Calculated properties

compound & space group & functional & result \\
\hline
BeSnAsP & Cc & r2SCAN meta-GGA & Vzz at the As nucleus -20.2 ×10²¹ V/m²; quadrupole asymmetry parameter for arsenic 0.40; As quadrupolar coupling constant CQ (absolute value) 152 MHz; maximum arsenic nuclear quadrupole resonance (NQR) frequency 78.0 MHz; Vzz at the P nucleus -8.01 ×10²¹ V/m²; quadrupole asymmetry parameter for phosphorus 0.53 \\
La5AlSn2 & I4/mcm & r2SCAN meta-GGA & Vzz at the Sn nucleus 12.9 ×10²¹ V/m²; quadrupole asymmetry parameter for tin 0.67 \\
monoclinic Sc6Si2SbSe3 & C2/m, monoclinic & r2SCAN meta-GGA & Vzz at the Si nucleus -0.44 ×10²¹ V/m²; quadrupole asymmetry parameter for silicon 0.03; Vzz at the Sb nucleus -1.13 ×10²¹ V/m²; quadrupole asymmetry parameter for antimony 0.32; Sb quadrupolar coupling constant CQ (absolute value) 14.8 MHz; maximum antimony nuclear quadrupole resonance (NQR) frequency 4.35 MHz \\
trigonal KTlMoCl6 & P-31c, trigonal & r²SCAN+U+rVV10 & Vzz at the Mo nucleus 15.7 ×10²¹ V/m²; quadrupole asymmetry parameter for molybdenum 0.00; Mo quadrupolar coupling constant CQ (absolute value) 8.34 MHz; maximum molybdenum nuclear quadrupole resonance (NQR) frequency 2.50 MHz; Vzz at the Cl nucleus 12.5 ×10²¹ V/m²; quadrupole asymmetry parameter for chlorine 0.24 \\